Simulation summary

Compound & Space group & System & Theory & Remark & Cleaving energy [J/m²] \\
\hline
MoSSe & Pmma & two-dimensional (2D) nanosheet, thickness of 2 layers & r²SCAN+D3(BJ) & - & 0.46 \\
Na2UI6 & R-3 & sheet, 2 layers & PET-OMat-S+D3(BJ) (machine-learned potential) & - & 0.20 \\
TeSe2 & R-3m & sheet, 5 layers & r²SCAN+D3(BJ) & - & 0.36 \\
1T'-MoTe2 & - & two-dimensional (2D) nanosheet, thickness of 2 layers & rev-vdW-DF2 & - & 0.36 \\
ZrSnSe4 & P2/c & two-dimensional (2D) nanosheet, layer count 1 & HSE06+D3 & - & 0.22 \\
MgGa2Te4 & R-3m & two-dimensional (2D) nanosheet, layer count 1 & rVV10 & - & 0.33 \\
ZrTeHI & R3m & two-dimensional (2D) nanosheet, thickness of 4 layers & DFT (LDA) & - & 0.36 \\
TiCl2 & Fmm2 & sheet, 2 layers & HSE06+D3 & - & 0.25 \\
WSnS2Te2 & Cm & sheet, 3 layers & r²SCAN+rVV10 & doubtful & 0.42 \\